DFT results

The N vacancy in alpha-NaFeO2-type SrHfN$_{2}$ (at the chemical potential limit most favorable to the defect) was studied in r2SCAN with HSE06 band edges (remark: further charges may be stable), where its E$_{f}$(q = +3, E$_{F}$ = E$_{VBM}$) equals -2.53 eV and its E$_{f}$(q = +2, E$_{F}$ = E$_{VBM}$) equals -1.98 eV.
Within r2SCAN with HSE06 band edges, Hf vacancy in Sr3CaHf4O12 (space group Pm) (site 2c at 0.49 0.25 0.97, in the growth that favours it most) is found to have an E$_{f}$(q = -2, E$_{F}$ = E$_{VBM}$) of 11.33 eV and an E$_{f}$(q = -4, E$_{F}$ = E$_{VBM}$) of 14.33 eV.
Within r2SCAN with HSE06 band edges, O vacancy in LaTa3O9 (space group C2/m) (site 4i at 0.32 0 0.0, in the growth that favours it most) (remark: further charges may be stable) is found to have an E$_{f}$(q = +2, E$_{F}$ = E$_{VBM}$) of -6.56 eV, an E$_{f}$(q = +1, E$_{F}$ = E$_{VBM}$) of -2.77 eV and an E$_{f}$(q = 0, E$_{F}$ = E$_{VBM}$) of 1.02 eV.
A substitutional Mg impurity at the Sc site in Ba$_{6}$Sc$_{2}$Al$_{4}$O$_{15}$ (space group P2/c) (at the chemical potential limit most favorable to the defect) was studied in r2SCAN with HSE06 band edges (remark: further charges may be stable), where its E$_{f}$(q = -1, E$_{F}$ = E$_{VBM}$) equals 2.06 eV.
Within r2SCAN with HSE06 band edges, interstitial H in CuAuGa2O4 (space group P-6m2) (in the growth that favours it most) is found to have an E$_{f}$(q = +1, E$_{F}$ = E$_{VBM}$) of 1.06 eV, an E$_{f}$(q = 0, E$_{F}$ = E$_{VBM}$) of 1.83 eV and an E$_{f}$(q = -1, E$_{F}$ = E$_{VBM}$) of 3.42 eV.
A substitutional Br impurity at the S site in silver tetrathiophosphate (Ag$_{3}$PS$_{4}$) (space group Pmn2$_{1}$) (4b (0.22 0.66 0.57), allowed μ$_{i}$ giving the lowest defect E$_{form}$) was studied in r2SCAN with HSE06 band edges, where its E$_{f}$(q = +1, E$_{F}$ = E$_{VBM}$) equals 0.14 eV, its E$_{f}$(q = 0, E$_{F}$ = E$_{VBM}$) equals 1.38 eV and its E$_{f}$(q = -1, E$_{F}$ = E$_{VBM}$) equals 2.38 eV.
Within r2SCAN+rVV10 with HSE06 band edges, Se vacancy in Ag2CdSnSe2S2 (space group Fmm2) (in the growth that favours it most) (remark: further charges may be stable) is found to have an E$_{f}$(q = 0, E$_{F}$ = E$_{VBM}$) of 1.60 eV.
Within r2SCAN+rVV10 with HSE06 band edges, antisite Sb on the As sublattice in SbAs$_{3}$Se$_{6}$ (space group P2$_{1}$/m) (Wyck. 2e, frac. coords 0.91 0.25 0.15, defect's lowest-energy growth limit) is found to have an E$_{f}$(q = 0, E$_{F}$ = E$_{VBM}$) of -0.01 eV.
The Ag self-interstitial in β-silver metavanadate (space group Cm) (reservoirs: phases into which the host would decompose) was studied in r2SCAN with HSE06 band edges (remark: further charges may be stable), where its E$_{f}$(q = +1, E$_{F}$ = E$_{VBM}$) equals -1.26 eV.
Within r2SCAN+rVV10 with HSE06 band edges, a substitutional Sr impurity at the Ag site in AgVO$_{3}$·H$_{2}$O (space group Pnma) (at the chemical potential limit most favorable to the defect) is found to have an E$_{f}$(q = +1, E$_{F}$ = E$_{VBM}$) of -0.86 eV, an E$_{f}$(q = 0, E$_{F}$ = E$_{VBM}$) of 1.39 eV and an E$_{f}$(q = -1, E$_{F}$ = E$_{VBM}$) of 4.22 eV.
Interstitial Cu in delafossite CuGaO2 (space group R-3m) (in the growth that favours it most) was studied in r2SCAN with HSE06 band edges, where its E$_{f}$(q = +1, E$_{F}$ = E$_{VBM}$) equals 1.35 eV and its E$_{f}$(q = 0, E$_{F}$ = E$_{VBM}$) equals 3.72 eV.
Within r2SCAN with HSE06 band edges, a substitutional Mo impurity at the vanadium site in brannerite-type magnesium metavanadate (space group C2/m) (at the chemical potential limit most favorable to the defect) is found to have an E$_{f}$(q = -1, E$_{F}$ = E$_{VBM}$) of 5.49 eV.
A substitutional Mg impurity at the Cu site in Cu$_{2}$HgSiTe$_{3}$S (space group Cm) (at the chemical potential limit most favorable to the defect) was studied in r2SCAN+rVV10 with HSE06 band edges, where its E$_{f}$(q = +1, E$_{F}$ = E$_{VBM}$) equals 0.70 eV and its E$_{f}$(q = 0, E$_{F}$ = E$_{VBM}$) equals 1.48 eV.
A substitutional Ga impurity at the C site in Si$_{2}$(CN$_{2}$)N$_{2}$ (space group Aea2) (reservoirs: phases into which the host would decompose) was studied in r2SCAN with HSE06 band edges (remark: further charges may be stable), where its E$_{f}$(q = 0, E$_{F}$ = E$_{VBM}$) equals 4.65 eV and its E$_{f}$(q = -1, E$_{F}$ = E$_{VBM}$) equals 6.80 eV.
A substitutional B impurity at the C site in ScAlCO (space group P6$_{3}$mc) (at the chemical potential limit most favorable to the defect) was studied in r2SCAN with HSE06 band edges, where its E$_{f}$(q = +1, E$_{F}$ = E$_{VBM}$) equals 1.88 eV, its E$_{f}$(q = 0, E$_{F}$ = E$_{VBM}$) equals 2.12 eV and its E$_{f}$(q = -1, E$_{F}$ = E$_{VBM}$) equals 2.96 eV.
Antisite Ag on the Ga sublattice in AgGaSiSe$_{4}$ (space group I$\bar{4}$) (at the chemical potential limit most favorable to the defect) was studied in r2SCAN+rVV10 with HSE06 band edges (remark: further charges may be stable), where its E$_{f}$(q = -1, E$_{F}$ = E$_{VBM}$) equals 1.75 eV, its E$_{f}$(q = -2, E$_{F}$ = E$_{VBM}$) equals 3.01 eV, its E$_{f}$(q = -3, E$_{F}$ = E$_{VBM}$) equals 6.11 eV and its E$_{f}$(q = -4, E$_{F}$ = E$_{VBM}$) equals 8.85 eV.